Crystal  Space group  Case  Method  Result
β-tin  No. 141  ε_biax = -0.8% in the (001) plane  PBEsol  (ρλ)_ab 7.864 10⁻¹⁶ Ω m²; product of resistivity and electron mean free path along the c direction 9.254 10⁻¹⁶ Ω m²; energy relative to the unstrained structure 1.299 meV/atom; mean in-plane stress σ∥ (positive = tensile) -1.056 GPa
Ta2WCN2  P3m1  -  PBEsol  (ρλ)_ab 52.48 10⁻¹⁶ Ω m²; Poisson's ratio (Voigt–Reuss–Hill average) 0.219; isotropic aggregate VP 6.825 km/s; transverse elastic wave velocity in the polycrystal 4.093 km/s; Debye temperature ΘD from the average sound velocity 614.7 K
LaCu2  P6/mmm  -  PBEsol  (ρλ)_ab 9.622 10⁻¹⁶ Ω m²; product of resistivity and electron mean free path along the c direction 15.35 10⁻¹⁶ Ω m²
hexagonal tungsten niobium carbide (WNbC2)  No. 187  -  r2SCAN  (ρλ)_ab 8.372 10⁻¹⁶ Ω m²; product of resistivity and electron mean free path along the c direction 30.21 10⁻¹⁶ Ω m²
trigonal PdTe2 (palladium ditelluride)  No. 164  -  r2SCAN  (ρλ)_ab 13.38 10⁻¹⁶ Ω m²; product of resistivity and electron mean free path along the c direction 15.31 10⁻¹⁶ Ω m²
B11 ZrAg  -  -  r2SCAN  (ρλ)_ab 12.22 10⁻¹⁶ Ω m²; product of resistivity and electron mean free path along the c direction 16.77 10⁻¹⁶ Ω m²
WC-type molybdenum phosphide  -  -  r2SCAN  (ρλ)_ab 13.07 10⁻¹⁶ Ω m²; product of resistivity and electron mean free path along the c direction 9.186 10⁻¹⁶ Ω m²
α-Zr  P63/mmc  -1% biaxial strain in the (0001) plane  r2SCAN  (ρλ)_ab 17.16 10⁻¹⁶ Ω m²; product of resistivity and electron mean free path along the c direction 11.36 10⁻¹⁶ Ω m²; energy relative to the unstrained structure 2.221 meV/atom; mean in-plane stress σ∥ (positive = tensile) -1.683 GPa
tetragonal intermetallic RhAgCu2  No. 123  lattice parameters set to NiAgCu2 values  r2SCAN  (ρλ)_ab 7.419 10⁻¹⁶ Ω m²; product of resistivity and electron mean free path along the c direction 9.102 10⁻¹⁶ Ω m²
ε-hafnium dihydride  No. 139  ε_biax = -1.6% in the (001) plane  PBEsol  (ρλ)_ab 17.59 10⁻¹⁶ Ω m²; product of resistivity and electron mean free path along the c direction 16.61 10⁻¹⁶ Ω m²; energy relative to the unstrained structure 2.780 meV/atom; mean in-plane stress σ∥ (positive = tensile) -2.892 GPa
tetragonal intermetallic Zr2Ag  No. 139  ε_biax = -0.75% in the (001) plane  PBEsol  (ρλ)_ab 14.19 10⁻¹⁶ Ω m²; product of resistivity and electron mean free path along the c direction 12.10 10⁻¹⁶ Ω m²; energy relative to the unstrained structure 0.643 meV/atom; mean in-plane stress σ∥ (positive = tensile) -0.451 GPa
L10 AuCu  -  ε_biax = +0.5% in the (001) plane  r2SCAN  (ρλ)_ab 7.444 10⁻¹⁶ Ω m²; product of resistivity and electron mean free path along the c direction 8.759 10⁻¹⁶ Ω m²